DFT results

La3CoWO6S3 (space group P63/m), interstitial H atom, at the chemical potential limit most favorable to the defect by r2SCAN with HSE06 band edges (remark: further charges may be stable) -> formation energy at the VBM for charge state +1 0.35 eV, formation energy at the VBM for charge state -1 3.21 eV
LaZnSbO (space group No. 129), substitutional Li on the Zn site (Li$_{\mathrm{Zn}}$), Δμ at the growth limit of lowest defect ΔH$_{f}$ by r2SCAN with HSE06 band edges (remark: Its formation energy is below zero at every Fermi level, so either the crystal takes up this defect in bulk, or a competing phase that would limit it isn't listed) -> formation energy at the VBM for charge state 0 -0.14 eV, formation energy at the VBM for charge state -1 -0.13 eV
AgIn$_{3}$P$_{2}$Se$_{2}$ (space group No. 115), Ag vacancy (V$_{\mathrm{Ag}}$), Δμ at the growth limit of lowest defect ΔH$_{f}$ by r2SCAN+rVV10 with HSE06 band edges -> formation energy at the VBM for charge state +1 1.37 eV, formation energy at the VBM for charge state 0 0.95 eV, formation energy at the VBM for charge state -1 1.01 eV
rutile tin dioxide, Zn at an interstitial site (Zn$_{\mathrm{i}}$), Δμ at the growth limit of lowest defect ΔH$_{f}$ by r2SCAN with HSE06 band edges (remark: further charges may be stable) -> formation energy at the VBM for charge state +2 -3.28 eV, formation energy at the VBM for charge state 0 2.28 eV
zinc-blende gallium nitride (space group No. 216), substitutional Sn on the Ga site (Sn$_{\mathrm{Ga}}$), Δμ at the growth limit of lowest defect ΔH$_{f}$ by r2SCAN with HSE06 band edges (remark: further charges may be stable) -> formation energy at the VBM for charge state +1 -0.23 eV, formation energy at the VBM for charge state 0 2.75 eV
GaAl$_{3}$N$_{4}$ (space group No. 31), Al self-interstitial (Al$_{\mathrm{i}}$), Δμ at the growth limit of lowest defect ΔH$_{f}$ by r2SCAN with HSE06 band edges (remark: further charges may be stable) -> formation energy at the VBM for charge state +3 -0.18 eV, formation energy at the VBM for charge state -2 20.33 eV
CsSmSiS4 (space group P212121), Tb on Sm's site, in the growth that favours it most by r2SCAN+rVV10 with HSE06 band edges -> formation energy at the VBM for charge state 0 -0.01 eV
α-PbO2-type GeO2 (space group Pbcn), Al on Ge's site, in the growth that favours it most by r2SCAN with HSE06 band edges (remark: further charges may be stable) -> formation energy at the VBM for charge state +1 2.29 eV, formation energy at the VBM for charge state 0 1.47 eV, formation energy at the VBM for charge state -1 2.71 eV
Ag$_{2}$VO$_{2}$(AsO$_{4}$) (space group No. 2), As vacancy (Vac$_{\mathrm{As}}$), Δμ at the growth limit of lowest defect ΔH$_{f}$ by r2SCAN with HSE06 band edges -> formation energy at the VBM for charge state -5 14.75 eV
gamma-bismuth triborate, substitutional Si on the B site (Si$_{\mathrm{B}}$), lattice site 4e (0.32, 0.66, 0.79), growth environment where the defect forms most readily by r2SCAN with HSE06 band edges -> formation energy at the VBM for charge state +1 -1.78 eV, formation energy at the VBM for charge state 0 2.14 eV, formation energy at the VBM for charge state -1 6.99 eV
CuSbS3 (space group R-3), S vacancy, in the growth that favours it most by r2SCAN+rVV10 with HSE06 band edges -> formation energy at the VBM for charge state +2 0.61 eV, formation energy at the VBM for charge state +1 1.06 eV, formation energy at the VBM for charge state 0 1.60 eV, formation energy at the VBM for charge state -1 2.61 eV, formation energy at the VBM for charge state -2 3.87 eV
Mg3ZnTe4 (space group P-43m), interstitial H, in the growth that favours it most by r2SCAN+rVV10 with HSE06 band edges -> formation energy at the VBM for charge state +1 0.69 eV, formation energy at the VBM for charge state -1 3.30 eV
barium tungstate-II, O vacancy (V$_{\mathrm{O}}$), lattice site 4e (0.22, 0.73, 0.55), growth environment where the defect forms most readily by r2SCAN with HSE06 band edges (remark: further charges may be stable) -> formation energy at the VBM for charge state +2 -5.44 eV, formation energy at the VBM for charge state +1 -1.65 eV, formation energy at the VBM for charge state 0 2.18 eV
InAl$_{3}$As$_{4}$ (space group No. 215), substitutional Sn on the In site (Sn$_{\mathrm{In}}$), Δμ at the growth limit of lowest defect ΔH$_{f}$ by r2SCAN with HSE06 band edges -> formation energy at the VBM for charge state +1 -0.92 eV, formation energy at the VBM for charge state 0 1.04 eV, formation energy at the VBM for charge state -1 3.23 eV
barium aluminum niobate (Ba$_{2}$AlNbO$_{6}$) (space group No. 225), substitutional F on the O site (F$_{\mathrm{O}}$), Δμ at the growth limit of lowest defect ΔH$_{f}$ by r2SCAN with HSE06 band edges (remark: further charges may be stable) -> formation energy at the VBM for charge state +1 -2.48 eV, formation energy at the VBM for charge state 0 1.15 eV
Ga$_{2}$TeS$_{2}$ (space group No. 109), substitutional Ni on the Ga site (Ni$_{\mathrm{Ga}}$), Δμ at the growth limit of lowest defect ΔH$_{f}$ by r2SCAN+rVV10 with HSE06 band edges -> formation energy at the VBM for charge state +1 1.76 eV, formation energy at the VBM for charge state 0 1.56 eV, formation energy at the VBM for charge state -1 2.38 eV, formation energy at the VBM for charge state -2 4.80 eV, formation energy at the VBM for charge state -3 7.87 eV
Ta$_{2}$Pd$_{3}$Se$_{8}$ (space group No. 55), Pd-on-Ta antisite (Pd$_{\mathrm{Ta}}$), Δμ at the growth limit of lowest defect ΔH$_{f}$ by r2SCAN with HSE06 band edges -> formation energy at the VBM for charge state +3 1.99 eV, formation energy at the VBM for charge state +1 1.24 eV, formation energy at the VBM for charge state 0 1.77 eV, formation energy at the VBM for charge state -1 2.55 eV
hexagonal rubidium magnesium fluoride (space group No. 194), F self-interstitial (F$_{\mathrm{i}}$), Δμ at the growth limit of lowest defect ΔH$_{f}$ by r2SCAN with HSE06 band edges -> formation energy at the VBM for charge state 0 2.43 eV, formation energy at the VBM for charge state -1 5.74 eV
C$_{20}$H$_{44}$Li$_{2}$N$_{4}$ (space group No. 2), Li vacancy (V$_{\mathrm{Li}}$), in equilibrium with the competing phases the host would decompose into by r2SCAN+rVV10 with HSE06 band edges -> formation energy at the VBM for charge state 0 1.11 eV, formation energy at the VBM for charge state -1 2.74 eV
ZnIn2Se2S2 (space group P1), In vacancy, site 1a at 0.5 0.49 0.0, in the growth that favours it most by r2SCAN+rVV10 with HSE06 band edges -> formation energy at the VBM for charge state -3 7.04 eV
MgTa2O6 (space group P42/mnm), interstitial Ta, in the growth that favours it most by r2SCAN with HSE06 band edges -> formation energy at the VBM for charge state -1 7.49 eV
PZT 80/20 (Pb$_{5}$Zr$_{4}$TiO$_{15}$) (space group No. 8), Pb-on-Zr antisite (Pb$_{\mathrm{Zr}}$), 2a site (0.45, 0, 0.11), most favorable growth conditions for the defect by r2SCAN with HSE06 band edges (remark: further charges may be stable) -> formation energy at the VBM for charge state -1 3.51 eV, formation energy at the VBM for charge state -2 5.34 eV
Ba$_{2}$MgBi$_{2}$ (space group No. 36), Mg self-interstitial (Mg$_{\mathrm{i}}$), Δμ at the growth limit of lowest defect ΔH$_{f}$ by r2SCAN+rVV10 with HSE06 band edges (remark: further charges may be stable) -> formation energy at the VBM for charge state +2 -0.45 eV, formation energy at the VBM for charge state +1 0.37 eV
InAl$_{7}$N$_{8}$ (space group No. 8), N self-interstitial (N$_{\mathrm{i}}$), in equilibrium with the competing phases the host would decompose into by r2SCAN with HSE06 band edges -> formation energy at the VBM for charge state +2 1.26 eV, formation energy at the VBM for charge state 0 4.11 eV, formation energy at the VBM for charge state -1 6.70 eV, formation energy at the VBM for charge state -2 11.91 eV, formation energy at the VBM for charge state -3 16.49 eV